First-principles data

Ge5Se6 (C2/m) by r2SCAN meta-GGA → absorption of a small sphere in water (400 to 700 nm) 9.3 μm²/μm³, absorption of a small sphere in water (700 to 1350 nm) 4.8 μm²/μm³
Y0.625La0.375VO3 (P21/c), random solid solution by r²SCAN+U → mean nearest neighbour distances (La–O) 2.54 Å, mean nearest neighbour distances (Y–O) 2.45 Å